At the r2SCAN+rVV10 level, HgMnCl4 (space group P2/m) shows a shear modulus of 8 GPa and a Young's modulus of 21 GPa. According to r2SCAN, Y2Zn2Ga (space group C2/m) has a colour CIELAB (L*) of 75, a colour CIELAB (a*) of 4, a colour CIELAB (b*) of 7 and a colour CIELAB (C*) of 8. At the r2SCAN level, Ca3Au2Sb (space group P-3m1) (remark: metallic, and in good metals electrons carry most of the heat) shows a bulk over shear modulus of 2.10, a longitudinal sound speed of 3.28 km/s, a transverse sound speed of 1.77 km/s, a mean sound speed of 1.97 km/s, a Debye temperature of 199 K and a minimum lattice thermal conductivity of 0.44 W/(m K). According to r2SCAN + SOC, electrons in Ca2Ir2Si (space group C2/c) (remark: The undoped crystal's own electrons and holes change the coefficient by 10 μV/K or more up to 10²¹ per cm³ at 300 K, up to 10²¹ at 600 K and up to 10²¹ at 900 K, and the second set's often at heavier doping and lower temperature too. Those values hang on the overlap, and on giving electrons and holes the same relaxation time. HSE06 gives these bands no gap) has a highest power factor over relaxation time (300 K) of 0.88 ×10¹⁰ W/(m K² s), a highest power factor over relaxation time (600 K) of 2.7 ×10¹⁰ W/(m K² s) and a highest power factor over relaxation time (900 K) of 3.8 ×10¹⁰ W/(m K² s). According to r2SCAN, YPdCu (space group P-6m2) has an absorption of a small sphere in water (400 to 700 nm) of 18 μm²/μm³ and an absorption of a small sphere in water (700 to 1350 nm) of 6.5 μm²/μm³. At the r2SCAN level, Cs2Pd(N3)4 (space group P21/c) shows an energy above hull of 285 meV/atom, a cohesive energy of 4.02 eV/atom and a density of 3.22 g/cm³. According to r2SCAN+rVV10, melt-quenched amorphous In-Hf-Zr-O (cation ratio In:Hf:Zr = 50:26:24) (remark: a learned potential made the glass) has a density of 7.21 g/cm³. According to r2SCAN, AgGaO2 (space group Pna21) has an energy above hull of 89 meV/atom, a cohesive energy of 4.18 eV/atom and a density of 6.39 g/cm³. At the r2SCAN level, Al(TeO3)F (space group P21/c) shows a rms displacement at 298 K (O, a) of 0.089 Å, a rms displacement at 298 K (O, b) of 0.087 Å, a rms displacement at 298 K (O, c) of 0.080 Å, a rms displacement at 298 K (F, a) of 0.082 Å, a rms displacement at 298 K (F, b) of 0.079 Å and a rms displacement at 298 K (F, c) of 0.086 Å. At the r2SCAN with HSE06 band edges level, a vacant Sb site in AgCu2SbS4 (space group I-42m) (remark: further charges may be stable) shows a unpaired electrons (charge +1) of 0.00 and a unpaired electrons (charge 0) of 1. According to r2SCAN+D3(BJ), an ultrathin sheet of Nb2Mo3S7Se3 (space group Cm) (1 layer thick) has a mean distance to the nearest neighbour of 2.444 Å, a height between the outermost atoms of 3.327 Å, a lattice constant a of 3.279 Å and a lattice constant b of 28.42 Å. At the HISS level, Ti4CuNi (space group P4/mmm) (4 GPa) shows a calculated band gap of 0.00 eV. At the r2SCAN level, Sc2Si2S7 (space group C2) shows a volume of 22.1 Å³/atom. According to r2SCAN, YbCu4Ag (space group F-43m) has an interband ε2 (0.5 eV) of 121, an interband ε2 (0.75 eV) of 46, an interband ε2 (1 eV) of 29, an interband ε2 (1.25 eV) of 34, an interband ε2 (1.5 eV) of 19 and an interband ε2 (2 eV) of 13. At the r2SCAN level, CaLaPt (space group Amm2) shows a volume of 31.4 Å³/atom. According to r2SCAN+rVV10, Sn2P2O7 (space group P-1) has an electrons per atom (filled shells, Sn 5s) of 1.7, a band centre from the valence band top (filled shells, Sn 5s) of -3.57 eV, an electrons per atom (filled shells, Sn 5p) of 1.1, a band centre from the valence band top (filled shells, Sn 5p) of -3.81 eV, an electrons per atom (filled shells, P 3p) of 1.1 and a band centre from the valence band top (filled shells, P 3p) of -6.57 eV.